Computed values

At the DFT (r2SCAN) level, ZnSrB₂O₅ [No. 5] (remark: signs depend on the cell's orientation) shows an EO coefficient r22 of 0.57 pm/V and an EO coefficient r43 of -0.50 pm/V.